DFT results

We ran r2SCAN meta-GGA on LaPtNbO6 (lanthanum platinum niobium oxide) (space group P2_1/m, #11) and found that its total spin moment per formula unit is 0.00 μB.
We ran DFT-LDA on RuNO2F6 (space group Cmmm, #65) (remark: other calculations of this phase find no net moment) and found that its total spin moment per formula unit is 3.0 μB.
We ran r2SCAN meta-GGA on RbK3Nb3SbO12 (space group R3m) and found that its total spin moment per formula unit is 0.00 μB.
When TiAl3-type VPt3 is calculated with TM (remark: other calculations of this phase find no net moment), the total spin moment per formula unit is 0.74 μB.
We ran DFT (PBEsol) on InTiN2 (indium titanium nitride) (space group R-3m, #166) and found that its total spin moment per formula unit is 0.00 μB.
When L12 Ni3Pt (space group Pm-3m, #221) is calculated with DFT-LDA, the total spin moment per formula unit is 1.84 μB.
When Sr5Mn5O13 (strontium manganese oxide) (space group P4/m, #83) is calculated with r2SCAN+rVV10 (remark: not the ground state), the total spin moment per formula unit is 19.00 μB.
We ran r2SCAN+rVV10 on AlZr2Se6 (space group C2/m) and found that its total spin moment per formula unit is 0.00 μB.